DFT results

Compound & Symmetry & Case & Method & Electronic heat capacity coefficient γ [mJ/(mol K²)] \\
\hline
IrNiPb$_{4}$ & P4/mmm, #123 & - & PBEsol+DMFT & 7.710 \\
ReS3Se3V2 & Cm, monoclinic & on the lattice of Mo2ReS3Se3 & PBEsol+DMFT & 22.509 \\
TaPd$_{2}$ & Cmcm, #63 & +0.8% biaxial strain in the (001) plane & PBEsol+DMFT & 4.476 \\
Fe2AgGa3 & P4/mmm & - & PBEsol+DMFT & 21.870 \\
Co2CuAl3 & P4/mmm & (110) surface, 6.0 Å film & PBEsol+DMFT & 19.428 \\
Co$_{3}$MoN$_{4}$ & Pmn2$_{1}$, #31 & - & PBEsol+DMFT & 15.496 \\
Co$_{2}$Cu$_{3}$NiAl$_{6}$ & Pm, #6 & - & PBEsol+DMFT & 12.88 \\
ScNi$_{4}$In & F-43m, #216 & - & PBEsol+DMFT & 13.932 \\
MoWGe4 & Cmmm & - & PBEsol+DMFT & 3.186 \\
V$_{2}$CrIr$_{9}$ & P4/mmm, #123 & - & PBEsol+DMFT & 42.52 \\
Cu3Au-type PtNi$_{3}$ (111) & - & 4.2 Å film & PBEsol+DMFT & 131.40 \\
CoPd5 & P-62m & +1.5% biaxial strain in the (10-10) plane & PBEsol+DMFT & 91.44 \\
Ti$_{4}$Pt & R-3m, #166 & - & PBEsol+DMFT & 19.150 \\
MgYNi2Si2 & P-3m1 & (10-10) surface, 7.0 Å film & PBEsol+DMFT & 8.400 \\
RhNi$_{3}$Pd$_{2}$ & P4/mmm, #123 & - & PBEsol+DMFT & 35.988 \\
ScTiP$_{2}$ & R-3m, #166 & - & PBEsol+DMFT & 5.848 \\
Mo$_{2}$CoPt$_{5}$ & Amm2, #38 & - & PBEsol+DMFT & 34.392 \\
Pd$_{3}$Pb & Pm-3m, #221 & - & PBEsol+DMFT & 1.012 \\
MnB4 & Immm & +1.5% biaxial strain in the (001) plane & PBEsol+DMFT & 10.810 \\
YNiZn$_{4}$ & R3m, #160 & - & PBEsol+DMFT & 8.580 \\
dicobalt nitride (Co2N) & Pnnm, #58 & +1.8% shear strain between [010] and [100] & PBEsol+DMFT & 14.631 \\
Ti$_{3}$W$_{3}$Al$_{2}$C$_{4}$ & P-3m1, #164 & - & PBEsol+DMFT & 11.35 \\
MnCoB$_{2}$ & Pmc2$_{1}$, #26 & at 4 GPa & PBEsol+DMFT & 16.124 \\
Sc3RuAg2 & P4/mmm & - & PBEsol+DMFT & 8.910 \\